First-principles data

| Compound | Symmetry | Case | Method | Remark | Result |
|---|---|---|---|---|---|
| CuIn2PSe2 | I-4m2, No. 119 | - | hybrid DFT (HSE06) | - | theoretical energy gap 0.80 eV |
| Mg2Si2P2SbAs | P1 | - | DFT (PBEsol) | - | aggregate compressional wave velocity VP 5.491 km s⁻¹; vt (polycrystal) 2.838 km s⁻¹; θD from elastic constants 331.1 K |
| La5Pt2O12 | C2/m, No. 12 | - | DFT (r2SCAN) | - | number of electrons in occupied 2p states per O atom 4.8; DOS-weighted average of E − EF over occupied O 2p states -2.50 eV |
| Zr9Mo4Fe | P63/mmc | - | DFT (r2SCAN) | metallic, and in good metals electrons carry most of the heat | K/μ 3.43; speed of longitudinal sound waves 4.75 km s⁻¹; transverse acoustic velocity 2.18 km s⁻¹; Debye sound velocity vD 2.45 km s⁻¹; TD 268 K; minimum phonon thermal conductivity 0.68 W/(m K) |
| LiAuF2 | R-3m, No. 166 | - | G0W0+BSE | - | exciton binding energy (lowest direct state) 0.815 eV; energy of the first bright exciton 3.514 eV; BSE refractive index at 589 nm 2.563 |
| Gd(CO3)F | P-62m | - | DFT (r2SCAN) | - | energy above hull (E_hull) 5 meV per atom; cohesive energy Ec 6.35 eV atom⁻¹; ρ 5.84 g/cm^3 |
| YAu2Zn2 | I4/mmm | - | DFT (r2SCAN) | - | real relative permittivity (n² − k²) at 633 nm -12; imaginary relative permittivity (2nk) at 633 nm 8.1 |
| Ca3PbF2 | Cmcm, No. 63 | - | DFT (r2SCAN) | - | hole effective mass along the a axis 0.65 m_e; hole mass parallel to the c-axis 2.5 m_e; hole effective mass along the b axis 11 m_e |
| NaScO2 | R-3m, No. 166 | - | r²SCAN with the gap of HSE06, with independent particles | - | imaginary part of the film's refractive index at 193 nm 0.53; film n at 193 nm 2.52 |
| MgMn3Pt12 | P4/mmm | - | DFT (r2SCAN) | - | Bader volume averaged over Mg sites 4.9 Å^3; Bader volume averaged over Mn sites 9.5 Å^3; Bader volume averaged over Pt sites 17.2 Å^3 |
| YbFe4Sb12 skutterudite | - | - | DFT (r2SCAN) | - | Bader volume averaged over Yb sites 18.0 Å^3; Bader volume averaged over Fe sites 13.4 Å^3; Bader volume averaged over Sb sites 26.3 Å^3 |
| Ti2TaW2Mo4 | C2/m, No. 12 | - | DFT (r2SCAN) | - | theoretical energy gap including spin-orbit interaction 0.00 eV |
| glassy Si0.41Sc0.22Ta0.21La0.16O1.67N0.16 | - | - | a learned potential | - | mass density 4.670 g/cm^3; atomic density 72.025 atoms/nm³; mean cationic coordination number 5.251 |
| SrAgSCl | P4/nmm | -1.2% uniaxial strain along [001] | DFT (r2SCAN) | - | unit cell dimension a 4.458 angstrom; unit-cell parameter c 9.245 angstrom; ρ 4.753 g/cm^3; ⟨dNN⟩ 2.793 angstrom; shortest S–neighbor distance in the first coordination shell 2.695 angstrom; longest S bond length in the first coordination shell 2.695 angstrom |
| BaCd(SeO3)2 | Pnma | - | DFT (r2SCAN) | - | energy above hull (E_hull) 4 meV per atom; cohesive energy Ec 4.11 eV atom⁻¹; ρ 5.16 g/cm^3 |
| Rb3Tl3PbCl8 | R-3m, No. 166 | - | DFT (r2SCAN) | - | r2SCAN band gap without spin-orbit coupling 3.96 eV |